First-principles data

Compound & Symmetry & Theory & Result \\
\hline
MgZrPtAg & F-43m, no. 216 & PBEsol & lowest zone-center optical phonon frequency (negative if imaginary) 74.38 cm⁻¹; direction-averaged CLTE at 300 K 11.43 10⁻⁶/K; macroscopic Grüneisen parameter at 300 K 2.016; heat capacity Cp at 300 K 98.84 J/(mol K); S(298.15 K) 159.84 J/(mol K) \\
La3YIn4 & P4/mmm & r²SCAN & convex hull distance ΔE_hull 19 meV per atom; cohesive energy per atom 3.82 eV/atom; DOS(EF) 0.41 per eV per atom; bare linear specific-heat coefficient γb 7.76 mJ/(mol K²); density ρ 6.72 g/cc \\
LaAg2Sb2 & Cmcm, no. 63 & r2SCAN+rVV10 & convex hull distance ΔE_hull 39 meV per atom; cohesive energy per atom 3.88 eV/atom; DOS(EF) 0.31 per eV per atom; bare linear specific-heat coefficient γb 3.65 mJ/(mol K²); density ρ 8.09 g/cc; formation energy with SOC -0.651 eV/atom \\
V5Al & P4/mmm, no. 123 & PBEsol+DMFT & Sommerfeld constant 17.832 mJ/(mol K²) \\
YSF & R-3m & r²SCAN & vibrational contribution to the entropy at 50 K 6.3 J/(mol K); vibrational contribution to the entropy at 100 K 23.1 J/(mol K); vibrational contribution to the entropy at 200 K 57.0 J/(mol K); vibrational contribution to the entropy at 298 K 82.2 J/(mol K); vibrational contribution to the entropy at 600 K 131.4 J/(mol K); vibrational contribution to the entropy at 1000 K 168.9 J/(mol K) \\
ordered CuIn0.75Al0.25Se2 & P1, no. 1 & r²SCAN & vibrational contribution to the entropy at 50 K 23.2 J/(mol K); vibrational contribution to the entropy at 100 K 60.0 J/(mol K); vibrational contribution to the entropy at 200 K 115.6 J/(mol K); vibrational contribution to the entropy at 298 K 152.4 J/(mol K); vibrational contribution to the entropy at 600 K 220.4 J/(mol K); vibrational contribution to the entropy at 1000 K 270.8 J/(mol K) \\
SrPtSb2 & Cmcm, no. 63 & r2SCAN+rVV10 & convex hull distance ΔE_hull 54 meV per atom; cohesive energy per atom 4.25 eV/atom; DOS(EF) 0.30 per eV per atom; bare linear specific-heat coefficient γb 2.84 mJ/(mol K²); density ρ 8.22 g/cc; formation energy with SOC -0.819 eV/atom \\
Sr2Ag3GaAl4 & P-4m2, no. 115 & r²SCAN & convex hull distance ΔE_hull 52 meV per atom; cohesive energy per atom 3.23 eV/atom; DOS(EF) 0.43 per eV per atom; bare linear specific-heat coefficient γb 10.2 mJ/(mol K²); density ρ 5.16 g/cc \\
Hf2ZnIn & P4/mmm, no. 123 & r²SCAN & convex hull distance ΔE_hull 63 meV per atom; cohesive energy per atom 4.35 eV/atom; DOS(EF) 0.69 per eV per atom; bare linear specific-heat coefficient γb 6.52 mJ/(mol K²); density ρ 11.38 g/cc; formation energy with SOC -0.203 eV/atom \\
La2AgGa & P4/mmm, no. 123 & r²SCAN & convex hull distance ΔE_hull 50 meV per atom; cohesive energy per atom 3.82 eV/atom; DOS(EF) 1.05 per eV per atom; bare linear specific-heat coefficient γb 9.92 mJ/(mol K²); density ρ 6.88 g/cc \\
Mg7NiO8 & P4/mmm, no. 123 & r2SCAN+U, quasi-harmonic to first order, at constant pressure, with the electrons' part, if any & CP (r²SCAN+U, T = 300 K) 304 J/(mol K) \\
La6FeSn2 & P-62m & r²SCAN & convex hull distance ΔE_hull 27 meV per atom; cohesive energy per atom 4.33 eV/atom; DOS(EF) 0.63 per eV per atom; bare linear specific-heat coefficient γb 13.32 mJ/(mol K²); density ρ 6.54 g/cc; formation energy with SOC -0.469 eV/atom \\
K2TiF6 & P-3m1, no. 164 & r²SCAN & isochoric molar heat capacity at 50 K 57.6 J/(mol K); isochoric molar heat capacity at 100 K 113.4 J/(mol K); isochoric molar heat capacity at 200 K 168.3 J/(mol K); isochoric molar heat capacity at 298 K 191.7 J/(mol K); isochoric molar heat capacity at 600 K 215.1 J/(mol K); isochoric molar heat capacity at 1000 K 220.5 J/(mol K) \\
Cs2CuRuCl6 & P-3m1, no. 164 & r2SCAN+rVV10 & convex hull distance ΔE_hull 8 meV per atom; cohesive energy per atom 3.49 eV/atom; DOS(EF) 0.18 per eV per atom; bare linear specific-heat coefficient γb 4.2 mJ/(mol K²); density ρ 4.16 g/cc \\
LaFe3Al2 & P6/mmm & r²SCAN & convex hull distance ΔE_hull 142 meV per atom; cohesive energy per atom 4.33 eV/atom; DOS(EF) 0.47 per eV per atom; bare linear specific-heat coefficient γb 6.60 mJ/(mol K²); density ρ 5.94 g/cc \\
KEuMo2O8 & P-1, no. 2 & r²SCAN & vibrational contribution to the entropy at 50 K 25 J/(mol K); vibrational contribution to the entropy at 100 K 83 J/(mol K); vibrational contribution to the entropy at 200 K 191 J/(mol K); vibrational contribution to the entropy at 298 K 275 J/(mol K); vibrational contribution to the entropy at 600 K 452 J/(mol K); vibrational contribution to the entropy at 1000 K 596 J/(mol K) \\